First-principles data

r2SCAN+rVV10 gives Pr$_{4}$O$_{3}$I$_{4}$ [#25] (remark: 4f levels left out) an energy above hull of 0.0 meV/atom, a density of 6.08 g/cm³ and a formation energy with spin-orbit coupling of -2.624 eV/atom.
r2SCAN+rVV10 gives C5H7NO3 [Fdd2] an energy above hull of 192 meV/atom, a cohesive energy of 4.73 eV/atom and a density of 1.51 g/cm³.
r2SCAN+rVV10 predicts that In$_{2}$NiSe$_{4}$ [#1] has an energy above hull of 51 meV/atom, a cohesive energy of 3.53 eV/atom and a density of 5.51 g/cm³.
r2SCAN+rVV10 gives Ba4BiSbO [I4mm] an energy above hull of 0.0 meV/atom, a cohesive energy of 4.22 eV/atom, a density of 5.80 g/cm³ and a formation energy with spin-orbit coupling of -1.768 eV/atom.